formula, space group, system, functional, remark, result
Ag2SiTe2Se, "Cmc2_1, No. 36", hole carriers, HSE06+SOC, -, Seebeck coefficient at 600 K (doping 1e+18 per cm³) 596 μV/K; Seebeck coefficient at 600 K (doping 1e+19 per cm³) 399 μV/K; Seebeck coefficient at 600 K (doping 1e+20 per cm³) 212 μV/K; Seebeck coefficient at 600 K (doping 1e+21 per cm³) 83 μV/K
ThBaLi2Br8, "P2/m, No. 10", -, r2SCAN+SOC, -, valence spin splitting 0.00 meV; valence spin splitting coefficient α 0.00 eV Å; conduction spin splitting 0.00 meV; conduction spin splitting coefficient α 0.00 eV Å
amorphous Ti64Si36 oxide, -, -, r2SCAN+rVV10, a learned potential made the glass, harmonic heat capacity (500 K) 0.864 J/(g K); harmonic heat capacity (600 K) 0.907 J/(g K)
Ge2Bi2S5, -, sheet, DFT (LDA), -, electron affinity 5.37 eV
Al5Ni3La2, "Ibam, No. 72", -, DFT (r2SCAN), -, "electrons per atom (filled shells, La 5d) 2.4; band centre from the Fermi level (filled shells, La 5d) -2.32 eV; electrons per atom (filled shells, La 4f) 0.2; band centre from the Fermi level (filled shells, La 4f) -1.58 eV; electrons per atom (filled shells, Ni 3d) 8.9; band centre from the Fermi level (filled shells, Ni 3d) -1.93 eV"
Hf2CsO3N, "Imm2, No. 44", -, DFT (r2SCAN), -, magnetic moment 0.00 μB per atom
Sn8MgSr2, "P4/mmm, No. 123", -, DFT (r2SCAN), -, absorption of a small sphere in water (400 to 700 nm) 12 μm²/μm³; absorption of a small sphere in water (700 to 1350 nm) 2.0 μm²/μm³
GeNF, "Cmc2_1, No. 36", -, r2SCAN+rVV10, -, "electrons per atom (filled shells, Ge 4s) 0.8; band centre from the valence band top (filled shells, Ge 4s) -10.01 eV; electrons per atom (filled shells, Ge 4p) 1.1; band centre from the valence band top (filled shells, Ge 4p) -4.55 eV; electrons per atom (filled shells, N 2p) 4.4; band centre from the valence band top (filled shells, N 2p) -3.05 eV"
BiAgSCl2, "Cmcm, No. 63", "tin incorporated on the bismuth sublattice (Sn(Bi)), in the growth that favours it most", r2SCAN with HSE06 band edges, -, formation energy with Fermi level at valence band top (charge 0) 1.15 eV; formation energy with Fermi level at valence band top (charge -1) 1.16 eV
Mg6GaAl, Amm2, -, DFT (r2SCAN), -, states at the Fermi level per eV per atom of its element (Ga 4s) 0.10; states at the Fermi level per eV per atom of its element (Ga 4p) 0.57; states at the Fermi level per eV per atom of its element (Al 3p) 0.53
Ga6Ir2CeLa, "Amm2, No. 38", "+2% biaxial strain in the (001) plane, other dimensions held", DFT (r2SCAN), without LO-TO splitting, highest zone-center phonon 240 cm⁻¹
Hf2ScN3(10-12) surface, "P-3m1, No. 164", -, the study of adsorption in BEEF-vdW (on RPBE's structures), -, spread of the adsorption energy of H over BEEF-vdW's ensemble 0.22 eV
interface between PdGe and CdSe(0001), -, -, DFT (r2SCAN), -, interface energy 0.887 J/m²
P41212 SiO2(101) on monolayer MoS2, -, -, r2SCAN+rVV10, an idealized interface; this method failed its lab check, inverse interface capacitance with relaxed ions -3.0 m²/F; added equivalent oxide thickness with relaxed ions -1.0 Å
La2CoIr3P4, P-4m2, 193Ir Mössbauer spectrum, DFT (r2SCAN), -, mean isomer shift against Ir metal 0.24 mm/s
Al2C, "P6_3/mmc, No. 194", -, "the study of doping limits (r2SCAN, against HSE06's band edges)", -, n-type doping limit below the conduction-band bottom -1.23 eV; p-type doping limit above the valence-band top -0.18 eV; lower doping limit -1.23 eV
Pt6MnHf, "P4/mmm, No. 123", -, DFT (r2SCAN), -, "sizes of spin moments (with spin-orbit coupling, Mn) 4.17 μB; net spin moment (with spin-orbit coupling) 4.96 μB per formula unit"
W2V3Ti2, "R-3m, No. 166", -, DFT (r2SCAN), -, bulk modulus 176 GPa
AlGaN2(11-20) surface, "P3m1, No. 156", "terminated by AlGaN2 over AlGaN2, from the bulk band edges", DFT (r2SCAN), -, surface ionization energy 6.05 eV
Cu2FeAsO6, P1, at 600 K, r2SCAN+U, -, lattice thermal conductivity (a) 3.5 W/(m K); lattice thermal conductivity (b) 3.3 W/(m K); lattice thermal conductivity (c) 3.5 W/(m K)
Al2CuSbO6, "P-1, No. 2", -, r2SCAN+rVV10, -, formation energy -2.29 eV per atom
Zr2BiO2, "I4/mmm, No. 139", -, DFT (r2SCAN), -, width of hyperbolic range 0.08 eV; mean interband ε2 from 800 to 2500 nm 12
Pb(111) on Ta2O5(100) (B-type pentoxide structure), -, -, r2SCAN+rVV10, this method failed a lab check: a work of adhesion's change between two substrates, work of separation 0.42 J/m²; work of adhesion (at most twice the metal's surface energy) 0.42 J/m²; contact angle 95 degrees
RuTi6Si11, "P1, No. 1", close pair, r2SCAN+D3(BJ)-ATM, -, density of states within about 0.4 eV of the Fermi level 0.446 states/eV per atom
Pd2Pt4Nb, -, "film with its surfaces parallel to the (110) planes, about 11 Å thick (on the ordered crystal's own axes), with Ni for the outermost Pd", hybrid DFT (HSE06), -, work function 5.17 eV
Rh4MgCu2S8, "R-3m, No. 166", -, hybrid DFT (HSE06), -, electronic permittivity 11.2; refractive index 3.34; birefringence 0.046; reflectance below the gap 0.291; electronic polarisability 45.7 Å³ per formula unit
Al8CaBa3, "R3m, No. 160", -, DFT (r2SCAN), -, shear modulus 33.2 GPa; Young's modulus 80.6 GPa; Poisson ratio 0.21; density 3.76 g/cm³; hydrostatic bulk modulus 46.8 GPa; universal anisotropy index 0.03
La0.5Gd1.5CuO4, "I4/mmm, No. 139", random mixed crystal, hybrid DFT (HSE06), -, calculated band gap 2.50 eV
In9Zn4Ca11, "Cmmm, No. 65", -, DFT (r2SCAN), -, nearest neighbours (Ca–Zn) 2.99 Å; nearest neighbours (Zn–In) 3.00 Å; nearest neighbours (Ca–In) 3.27 Å
In2Ir5B4, "Cm, No. 8", -, DFT (r2SCAN), -, resistivity times mean free path along worst axis 40.8 ×10⁻¹⁶ Ω m²
NbO5As, "P4/n, No. 85", nickel incorporated on the niobium sublattice (Ni(Nb)), r2SCAN with HSE06 band edges, further charges may be stable, zero phonon line (hole capture at charge -3) 2.57 eV; relaxation energy (hole capture at charge -3) 0.62 eV; mean phonon energy (hole capture at charge -3) 76 meV; lower bound on the Huang Rhys factor (hole capture at charge -3) 8.1; classical barrier to nonradiative capture (hole capture at charge -3) 1.53 eV; emission peak if radiative (hole capture at charge -3) 1.95 eV
AlInMgS4, "I-4, No. 82", -, DFT (r2SCAN), -, powder d 7.66 pm/V; largest d with pump and harmonic polarised alike 10.5 pm/V; Miller ratio 0.184 pm/V